Q: What does r2SCAN+rVV10 give for Tl5Se2I [I4/mcm]?
A: The volume per atom is 31.8 Å3/atom.